* zinc-blende ZnS (F-43m): GGA-PBEsol conventional cell volume (Z = 4) 153.9 Å³
* Sn4GeTe4Se (R3m): HSE06+D3 unit cell volume (hexagonal axes, 30 atoms) 865.5 Å³, volume per atom 28.85 Å³
* Mg2Ga2Te2S3 (No. 164): HSE cell volume (9 atoms) 226.7 Å³, volume per atom 25.19 Å³
* Ag5Cu3 (No. 123): SOGGA11 unit cell volume (8 atoms) 130.3 Å³, volume per atom 16.29 Å³
* Hf2Zr4Sn2Ge (No. 38): SevenNet-0 (machine-learned potential) unit cell volume 398.7 Å³, number of atoms in the cell 18
* C9H6FNO3S (No. 2): r2SCAN+rVV10 unit cell volume (Z = 2) 431.3 Å³
* rutile-type IrO2: GGA-PBE unit-cell volume (6 atoms) 64.95 Å³, volume per atom 10.82 Å³
* ScZn2 (No. 194): GGA-PBEsol cell volume V 194.0 Å³, number of formula units Z 4